Computed values

[SCAN] PtRh2Hf3 in P4/mmm (remark: doubtful): DOS near EF (about ±0.2 eV) = 0.823 states/eV per atom
[HSE06] GaAlFe4La4 in C2: DOS near EF (about ±0.2 eV) = 0.441 states/eV per atom, spin polarisation in the vicinity of the Fermi level = -26.61 %, largest local spin magnetic moment μ_spin = 3.090 Bohr magnetons
[LDA] Ni3W in P6_3/mmc, +3.6% (11-20) biaxial strain: DOS near EF (about ±0.2 eV) = 0.904 states/eV per atom
[r2SCAN+SOC] Pd2Te2SeS in Pm: DOS near EF (about ±0.2 eV) = 0.413 states/eV per atom